Computed values

formula & symmetry & method & Fermi velocity (RMS average) [10⁵ m/s] \\
\hline
Nb1 Sb1 Zr2 & #121 & r2SCAN & 1.80 \\
Be1 Ni1 Ta4 & #124 & r2SCAN & 2.79 \\
Pd1 Sc1 & #221 & r2SCAN & 7.29 \\
Nb4NiP & P4/mcc & r2SCAN & 2.64 \\
Ge1 Ni1 Ta4 & #124 & r2SCAN & 2.48 \\
FePd2H2 & I4/mmm & r2SCAN & 4.33 \\
Sr2Cu2O5 & Pbam & r2SCAN & 2.18 \\